MgGa2SnO6 (space group R3, no. 146) | r²SCAN | 4s-projected electron count per Ga site in the occupied bands 0.6 | centroid of the occupied Ga 4s PDOS (E_VBM = 0) -5.46 eV | 4p-projected electron count per Ga site in the occupied bands 0.8 | centroid of the occupied Ga 4p PDOS (E_VBM = 0) -3.23 eV | 5s-projected electron count per Sn site in the occupied bands 0.6 | centroid of the occupied Sn 5s PDOS (E_VBM = 0) -5.94 eV
La2ZnRhO6 (space group R-3, no. 148) | r²SCAN | 5d-projected electron count per La site in the occupied bands 1.2 | normalized first moment of the occupied La 5d projected density of states about E_F -3.66 eV | 4f-projected electron count per La site in the occupied bands 0.2 | normalized first moment of the occupied La 4f projected density of states about E_F -2.76 eV | 3d-projected electron count per Zn site in the occupied bands 9.9 | normalized first moment of the occupied Zn 3d projected density of states about E_F -5.42 eV
Y4GeSb2As (space group P2/m, no. 10) | r²SCAN+rVV10 | 4d-projected electron count per Y site in the occupied bands 2.0 | 4s-projected electron count per Ge site in the occupied bands 1.4 | normalized first moment of the occupied Ge 4s projected density of states about E_F -7.49 eV | 4p-projected electron count per Ge site in the occupied bands 3.2 | normalized first moment of the occupied Ge 4p projected density of states about E_F -1.04 eV | 5s-projected electron count per Sb site in the occupied bands 1.5
LiNiCo2F8 (space group Cmmm, no. 65) | r²SCAN+U | 3d-projected electron count per Ni site in the occupied bands 8.1 | normalized first moment of the occupied Ni 3d projected density of states about E_F -2.67 eV | 3d-projected electron count per Co site in the occupied bands 6.9 | normalized first moment of the occupied Co 3d projected density of states about E_F -4.21 eV | 2p-projected electron count per F site in the occupied bands 5.7 | normalized first moment of the occupied F 2p projected density of states about E_F -4.17 eV
Mg2ScS3 (space group P-3m1, no. 164) | r²SCAN | 3d-projected electron count per Sc site in the occupied bands 1.9 | 3p-projected electron count per S site in the occupied bands 5.2 | normalized first moment of the occupied S 3p projected density of states about E_F -5.43 eV
Na2AcInS4 (space group Imma, no. 74) | r²SCAN | 3p-projected electron count per S site in the occupied bands 4.8 | centroid of the occupied S 3p PDOS (E_VBM = 0) -1.31 eV
InGa3O6 (space group Cm, no. 8) | r²SCAN | 4p-projected electron count per Ga site in the occupied bands 0.7 | centroid of the occupied Ga 4p PDOS (E_VBM = 0) -3.51 eV | 2p-projected electron count per O site in the occupied bands 4.9 | centroid of the occupied O 2p PDOS (E_VBM = 0) -2.38 eV
Ca2Pt4Ge3P (space group P-4m2, no. 115) | r²SCAN | 5d-projected electron count per Pt site in the occupied bands 9.0 | normalized first moment of the occupied Pt 5d projected density of states about E_F -4.05 eV | 4s-projected electron count per Ge site in the occupied bands 1.5 | normalized first moment of the occupied Ge 4s projected density of states about E_F -9.28 eV | 4p-projected electron count per Ge site in the occupied bands 3.0 | normalized first moment of the occupied Ge 4p projected density of states about E_F -4.00 eV
Sc3Ir2Ga9 (space group Immm) | r²SCAN | 4p-projected electron count per Ga site in the occupied bands 2.3 | normalized first moment of the occupied Ga 4p projected density of states about E_F -4.27 eV
LaFePoO6 (space group P-31c, no. 163) | r²SCAN+U | 5d-projected electron count per La site in the occupied bands 1.0 | centroid of the occupied La 5d PDOS (E_VBM = 0) -2.83 eV | 4f-projected electron count per La site in the occupied bands 0.2 | centroid of the occupied La 4f PDOS (E_VBM = 0) -1.82 eV | 3d-projected electron count per Fe site in the occupied bands 5.6 | centroid of the occupied Fe 3d PDOS (E_VBM = 0) -5.52 eV
cubic CsPbF3 | r²SCAN | 5p-projected electron count per Cs site in the occupied bands 5.9 | centroid of the occupied Cs 5p PDOS (E_VBM = 0) -8.24 eV | 6s-projected electron count per Pb site in the occupied bands 1.9 | centroid of the occupied Pb 6s PDOS (E_VBM = 0) -5.85 eV | 6p-projected electron count per Pb site in the occupied bands 0.7 | centroid of the occupied Pb 6p PDOS (E_VBM = 0) -4.86 eV
AgPdF6 (space group Cc, no. 9) | r²SCAN | 4d-projected electron count per Ag site in the occupied bands 9.3 | centroid of the occupied Ag 4d PDOS (E_VBM = 0) -2.28 eV | 4d-projected electron count per Pd site in the occupied bands 7.6 | centroid of the occupied Pd 4d PDOS (E_VBM = 0) -3.61 eV | 2p-projected electron count per F site in the occupied bands 5.5 | centroid of the occupied F 2p PDOS (E_VBM = 0) -3.13 eV